DFT results

Compound & Symmetry & Functional & Remark & Result \\
\hline
TiMo7 & P4/mmm & r²SCAN & - & second-largest principal plasma energy ħω_p as a fraction of the largest 1; integrated solar absorptance A_sol of an optically flat surface 33 %; light transmittance τ_v of a layer of thickness 10 nm under daylight illumination 15 %; −ε′/ε″ (633 nm) 0.14; spectral reflectance at 633 nm 63 %; variation of reflectance R with polarisation at 633 nm 2 points \\
Nb3Mo2Ru intermetallic & P-3m1, no. 164 & r²SCAN & - & second-largest principal plasma energy ħω_p as a fraction of the largest 0.96; integrated solar absorptance A_sol of an optically flat surface 34 %; light transmittance τ_v of a layer of thickness 200 nm under daylight illumination 0.00 %; −ε′/ε″ (555 nm) 0.13; spectral reflectance at 555 nm 63 %; variation of reflectance R with polarisation at 555 nm 1 points \\
DyThNi4 & Pmmm & r²SCAN & - & second-largest principal plasma energy ħω_p as a fraction of the largest 0.94; integrated solar absorptance A_sol of an optically flat surface 40 %; light transmittance τ_v of a layer of thickness 10 nm under daylight illumination 18 %; −ε′/ε″ (633 nm) 0.02; spectral reflectance at 633 nm 59 %; variation of reflectance R with polarisation at 633 nm 1 points \\
Ta3SiC & Cmcm & r²SCAN & - & second-largest principal plasma energy ħω_p as a fraction of the largest 0.71; integrated solar absorptance A_sol of an optically flat surface 43 %; light transmittance τ_v of a layer of thickness 200 nm under daylight illumination 0.00 %; −ε′/ε″ (555 nm) 0.00; spectral reflectance at 555 nm 50 %; variation of reflectance R with polarisation at 555 nm 4 points \\
TaZn2Ga intermetallic & P4/mmm, no. 123 & r²SCAN & - & second-largest principal plasma energy ħω_p as a fraction of the largest 1; integrated solar absorptance A_sol of an optically flat surface 49 %; light transmittance τ_v of a layer of thickness 10 nm under daylight illumination 25 %; −ε′/ε″ (633 nm) 0.00; spectral reflectance at 633 nm 43 %; variation of reflectance R with polarisation at 633 nm 5 points \\
vanadium nickel silicide (VNiSi) & Pnma, no. 62 & r²SCAN & only rough, in a semimetal & second-largest principal plasma energy ħω_p as a fraction of the largest 0.78 \\
Ba2Ag intermetallic & R-3m, no. 166 & r²SCAN & - & second-largest principal plasma energy ħω_p as a fraction of the largest 1; integrated solar absorptance A_sol of an optically flat surface 44 %; −ε′/ε″ (1064 nm) 0.11; spectral reflectance at 1064 nm 58 %; variation of reflectance R with polarisation at 1064 nm 3 points \\
Ga2BiSb & I-42d & r²SCAN+rVV10 & only rough, in a semimetal & second-largest principal plasma energy ħω_p as a fraction of the largest 0.97 \\
CuAu-ordered InGaSb2 & P-4m2, no. 115 & r²SCAN & only rough, in a semimetal & second-largest principal plasma energy ħω_p as a fraction of the largest 1 \\
rhodium telluride (Rh3Te4) & P63/mmc, no. 194 & r²SCAN & - & second-largest principal plasma energy ħω_p as a fraction of the largest 0.61; integrated solar absorptance A_sol of an optically flat surface 38 %; −ε′/ε″ (1064 nm) 0.28; spectral reflectance at 1064 nm 71 %; variation of reflectance R with polarisation at 1064 nm 3 points \\
yttrium gallium oxide (Y4Ga2O) & I4/mmm, no. 139 & r²SCAN & - & second-largest principal plasma energy ħω_p as a fraction of the largest 0.77; integrated solar absorptance A_sol of an optically flat surface 48 %; light transmittance τ_v of a layer of thickness 10 nm under daylight illumination 35 %; −ε′/ε″ (633 nm) 0.00; spectral reflectance at 633 nm 48 %; variation of reflectance R with polarisation at 633 nm 1 points \\
Pt7Cu5 intermetallic & Pmm2, no. 25 & r²SCAN & - & second-largest principal plasma energy ħω_p as a fraction of the largest 0.78; integrated solar absorptance A_sol of an optically flat surface 26 %; light transmittance τ_v of a layer of thickness 10 nm under daylight illumination 24 %; −ε′/ε″ (633 nm) 0.86; spectral reflectance at 633 nm 72 %; variation of reflectance R with polarisation at 633 nm 5 points \\